Calculated properties

With DFT-r2SCAN, we obtain for BiGa3(BO3)4 [#155] a rms displacement at 298 K (Bi, c) of 0.079 Å, a rms displacement at 298 K (Bi, perpendicular to c) of 0.073 Å, a rms displacement at 298 K (Ga, c) of 0.065 Å, a rms displacement at 298 K (Ga, perpendicular to c) of 0.062 Å, a rms displacement at 298 K (B, c) of 0.076 Å and a rms displacement at 298 K (B, perpendicular to c) of 0.063 Å. Calculations on Y2O2(CN2) [P63/mmc] with DFT-r2SCAN yield a rms displacement at 298 K (Y, c) of 0.069 Å, a rms displacement at 298 K (Y, perpendicular to c) of 0.070 Å, a rms displacement at 298 K (C, c) of 0.074 Å, a rms displacement at 298 K (C, perpendicular to c) of 0.089 Å, a rms displacement at 298 K (O, c) of 0.080 Å and a rms displacement at 298 K (O, perpendicular to c) of 0.079 Å. Calculations on CaGeF6 [#148] with DFT-r2SCAN yield a rms displacement at 298 K (Ca, c) of 0.106 Å, a rms displacement at 298 K (Ca, perpendicular to c) of 0.115 Å, a rms displacement at 298 K (Ge, c) of 0.093 Å, a rms displacement at 298 K (Ge, perpendicular to c) of 0.103 Å, a rms displacement at 298 K (F, c) of 0.148 Å and a rms displacement at 298 K (F, perpendicular to c) of 0.147 Å. Calculations on CuAu-type CuInS2 with DFT-r2SCAN yield a rms displacement at 298 K (Cu, c) of 0.137 Å, a rms displacement at 298 K (Cu, perpendicular to c) of 0.130 Å, a rms displacement at 298 K (In, c) of 0.105 Å, a rms displacement at 298 K (In, perpendicular to c) of 0.102 Å, a rms displacement at 298 K (S, c) of 0.097 Å and a rms displacement at 298 K (S, perpendicular to c) of 0.101 Å. With DFT-r2SCAN, we obtain for CaAsP [#6] a rms displacement at 298 K (Ca, a) of 0.101 Å, a rms displacement at 298 K (Ca, b) of 0.091 Å, a rms displacement at 298 K (Ca, c) of 0.104 Å, a rms displacement at 298 K (As, a) of 0.097 Å, a rms displacement at 298 K (As, b) of 0.086 Å and a rms displacement at 298 K (As, c) of 0.104 Å. With r2SCAN+rVV10, we obtain for Rb2CuBr3 [#62] a rms displacement at 298 K (Br, a) of 0.145 Å, a rms displacement at 298 K (Br, b) of 0.157 Å and a rms displacement at 298 K (Br, c) of 0.148 Å. Calculations on LaAlGe [#109] with DFT-r2SCAN yield a rms displacement at 298 K (La, c) of 0.076 Å, a rms displacement at 298 K (La, perpendicular to c) of 0.074 Å, a rms displacement at 298 K (Al, c) of 0.076 Å, a rms displacement at 298 K (Al, perpendicular to c) of 0.103 Å, a rms displacement at 298 K (Ge, c) of 0.073 Å and a rms displacement at 298 K (Ge, perpendicular to c) of 0.092 Å. With r2SCAN+U, we obtain for MgFe2SnO6 [#146] a rms displacement at 298 K (O, c) of 0.074 Å and a rms displacement at 298 K (O, perpendicular to c) of 0.068 Å. Calculations on MgSbF6 [#148] with DFT-r2SCAN yield a rms displacement at 298 K (Mg, c) of 0.092 Å, a rms displacement at 298 K (Mg, perpendicular to c) of 0.096 Å, a rms displacement at 298 K (Sb, c) of 0.084 Å, a rms displacement at 298 K (Sb, perpendicular to c) of 0.093 Å, a rms displacement at 298 K (F, c) of 0.141 Å and a rms displacement at 298 K (F, perpendicular to c) of 0.135 Å. Calculations on BaAuF6 [P-1] with DFT-r2SCAN yield a rms displacement at 298 K (F, a) of 0.122 Å, a rms displacement at 298 K (F, b) of 0.131 Å and a rms displacement at 298 K (F, c) of 0.130 Å. With r2SCAN+rVV10, we obtain for LiUO2(AsO4)·4H2O [#85] a rms displacement at 298 K (As, c) of 0.124 Å, a rms displacement at 298 K (As, perpendicular to c) of 0.097 Å, a rms displacement at 298 K (O, c) of 0.144 Å and a rms displacement at 298 K (O, perpendicular to c) of 0.145 Å. Calculations on CaMnSnO4 [#74] with r2SCAN+U yield a rms displacement at 298 K (Ca, a) of 0.087 Å, a rms displacement at 298 K (Ca, b) of 0.087 Å, a rms displacement at 298 K (Ca, c) of 0.080 Å, a rms displacement at 298 K (Mn, a) of 0.086 Å, a rms displacement at 298 K (Mn, b) of 0.090 Å and a rms displacement at 298 K (Mn, c) of 0.091 Å.